DFT results

| Compound | Symmetry | Method | ΔE_hull [meV atom⁻¹] | Cohesive energy (E_coh) [eV per atom] | Calculated density [g/cm^3] |
|---|---|---|---|---|---|
| C21H44LiN3Si2 | P1, triclinic | r²SCAN+rVV10 | 118 | 4.29 | 1.12 |